DFT results

Hf3C2N (P-3m1), dilute W impurity by r2SCAN -> tungsten heat of solution 0.26 eV, tungsten solution energy E_sol at saturation 0.62 eV, W-induced volume change per dopant atom -5.1 Å3